Calculated properties

crystal; symmetry; functional; Gutzwiller mass enhancement m*/m; electronic specific heat coefficient per formula unit (Gutzwiller approximation) [mJ/(mol K²)]; r.m.s. on-site magnetic moment per Cartesian component at the largest-moment site (Gutzwiller method) [μB]
Cu2IO6; P42/mnm; PBEsol+Gutzwiller; 1.25; 15.1; 0.95